With the study of doping limits (r²SCAN, against HSE06's band edges), we obtain for orthorhombic perovskite YGaO3 an n-type Fermi-level limit below EC of 1.23 eV and an EF − EV at the p-type doping limit of 1.15 eV.
Calculations on Li2HgSnTe4 (I-42m) with the study of doping limits (r²SCAN, against HSE06's band edges) yield an n-type Fermi-level limit below EC of 0.057 eV and an EF − EV at the p-type doping limit of 0.61 eV.